Calculated properties

* Janus SnSSe: PBE+D3(BJ) cell volume V (3 atoms) 72.09 Å³
* BaMoAsPO8 (Cm): PW91 cell volume (24 atoms) 360.3 Å³
* Al3PAsSb (Cm): PET-OMAD-S (machine-learned potential) volume of the unit cell 286.1 Å³, number of formula units Z 2
* zinc manganese selenide (ZnMn2Se4) (Fd-3m): PBE conventional cell volume 1218 Å³, number of formula units Z 8
* PuPS4 (P-1): r2SCAN+rVV10 volume of the unit cell (12 atoms) 289.7 Å³
* HgZnSeTe (R3m): Stillinger-Weber (force field) unit cell volume (hexagonal axes) 332.3 Å³, number of formula units Z 3
* lithium tin ruthenium bromide (Li8Sn11RuBr32) (P1): HSEsol volume of the unit cell (Z = 1) 1529 Å³, volume per atom 29.40 Å³
* magnesium zinc tin arsenide (MgZnSn2As4) (Pc): PBEsol+D3(BJ) conventional cell volume 415.9 Å³, number of formula units Z 2, volume per atom 26.00 Å³
* palladium boride (Pd2B) (Pnnm): PET-OMat-S (machine-learned potential) volume of the conventional unit cell 77.70 Å³, number of formula units Z 2
* La2Mn2Si2C (C2/m): r²SCAN cell volume (14 atoms) 266.3 Å³, volume per atom 19.02 Å³
* sodium lanthanum titanium sulfide (NaLaTi2S6) (Amm2): PBEsol (remark: doubtful: the cell isn't fully relaxed) unit cell volume 420.6 Å³, number of atoms in the cell 20, volume per atom 21.03 Å³
* SnPt3S2Se6 (Pm): r2SCAN+D3(BJ) volume of the unit cell 267.0 Å³, number of formula units Z 1, volume per atom 22.25 Å³
* thallium yttrium telluride (TlYTe4) (P4/nbm): r2SCAN+rVV10 unit cell volume (12 atoms) 394.8 Å³
* intermetallic CuPtSn8 (C222): HSE06 cell volume (Z = 2) 477.0 Å³
* bismuth manganese oxide (BiMn2O6) (P-31m): r²SCAN cell volume V (9 atoms) 100.1 Å³
* Rb3Li2NpCl9 (P-3m1): r2SCAN+U conventional cell volume 423.2 Å³, number of atoms in the cell 15
* intermetallic Ti2Mo (I4/mmm): PBEsol unit-cell volume 95.46 Å³, number of formula units Z 2
* copper tin silicide (Cu6SnSi) (Pmm2): PET-MAD-S 1.6 (machine-learned potential) unit cell volume (8 atoms) 102.9 Å³, volume per atom 12.87 Å³
* strontium titanium hafnium oxide (SrTi2HfO6) (P4/mmm): r²SCAN unit cell volume 115.2 Å³, number of formula units Z 1, volume per atom 11.52 Å³
* Sm3OSF5 (Pm): r²SCAN unit cell volume 297.8 Å³, number of atoms in the cell 20
* Zr2AgZn (P4/mmm): r2SCAN+SOC cell volume V (4 atoms) 76.29 Å³, volume per atom 19.07 Å³
* Ti2Pd2Co2ZnAl (P-4m2): SevenNet-0 (machine-learned potential) volume of the unit cell (Z = 1) 109.3 Å³, volume per atom 13.67 Å³
* Zr2As3Se (P4mm): PBEsol unit-cell volume (Z = 1) 113.5 Å³, volume per atom 18.91 Å³
* intermetallic Ti2Nb (Cmcm): r2SCAN+SOC unit cell volume 210.9 Å³, number of formula units Z 4